| Compound | Symmetry | Method | Result |
|---|---|---|---|
| B6AsSb5 | P3m1 | TPSS | volume of the conventional unit cell (Z = 1) 211.0 Å³ |
| Te | Pm-3m | PBE | unit cell volume 32.51 Å³; number of atoms in the cell 1 |